{"formula": "orthorhombic Ga2GeAs2", "sg": "Imm2", "xc": "evGW0 from r²SCAN", "evGW0 direct band gap [eV]": 1.32}